Simulation summary

PtCoIr₂ (112̄0) in R3m (film thickness 8.1 Å) was studied in HISS, where its average DOS within approximately ±0.2 eV of the Fermi level equals 0.407 states/eV per atom, its spin polarisation in the vicinity of the Fermi level equals 6.17 % and its largest on-site spin moment equals 2.487 μB.

Within r2SCAN+rVV10, AuHgKSe₂ in P2/c is found to have a formation energy relative to the convex hull of 31 meV per atom, an atomization energy per atom of 2.75 eV/atom, a mass density of 7.00 g/cm^3 and a formation enthalpy with spin-orbit coupling of -0.565 eV/atom.

TaSeS in R3m was studied in r2SCAN+rVV10, where its main component V_zz of the EFG tensor at S equals -2.72 ×10²¹ V/m², its electric field gradient asymmetry η at the sulfur nucleus equals 0.00, its absolute value of eQV_zz/h at the sulfur nucleus equals 4.56 MHz and its highest nuclear quadrupole resonance frequency of sulfur equals 2.28 MHz.

Within r2SCAN, SnTa₆Sb (100) in Pm3̄ (top layer Ta₂Sb, then Ta) is found to have a work function Φ of 4.06 eV.

Zr3Co2Ru in P4/mmm was studied in r2SCAN, where its σ_abs/V for a small spherical nanoparticle in water at λ = 400–700 nm equals 10 μm²/μm³ and its σ_abs/V for a small spherical nanoparticle in water at λ = 700–1350 nm equals 5.9 μm²/μm³.

Ga₃LaCa₂ in Cmmm was studied in r2SCAN, where its main component V_zz of the EFG tensor at La equals -2.81 ×10²¹ V/m², its electric field gradient asymmetry η at the lanthanum nucleus equals 0.48, its absolute value of eQV_zz/h at the lanthanum nucleus equals 14.0 MHz and its highest nuclear quadrupole resonance frequency of lanthanum equals 2.92 MHz.

Within r2SCAN, CuGeO₃ (102̄) in P2₁/c (top layer O, then CuGeO, from the bulk band edges) is found to have a surface electron affinity (EA) of 5.50 eV.

Within PBEsol, PtTe₂ in Fd3̄m is found to have a lowest zone-centre optic mode frequency (negative when imaginary) of 49.14 cm-1.

Within r2SCAN, Sc2Ir3PtSi4 in P-4m2 is found to have a real relative permittivity (n² − k²) at 633 nm of -4.0 and an optical dielectric constant (imaginary part, 633 nm) of 14.

CaZn3O4 in Cm was studied in B3LYP, where its calculated bandgap energy equals 3.26 eV.

Within r2SCAN, PtAgTeO₆ in C2/c is found to have a main component V_zz of the EFG tensor at Ag of -11.5 ×10²¹ V/m², an electric field gradient asymmetry η at the silver nucleus of 0.28, a main component V_zz of the EFG tensor at Te of 8.36 ×10²¹ V/m² and an electric field gradient asymmetry η at the tellurium nucleus of 0.55.

Within r2SCAN and HSE06, IrInBa₄O₈ in Cmmm is found to have an ε_inf of 4.42, an ionic permittivity of 15.9, a refractive index n of 2.10, a birefringence of 0.020, a reflectance R (hν < E_g) of 0.126 and an electronic part of the polarisability (α_el) of 29.2 Å³ per formula unit.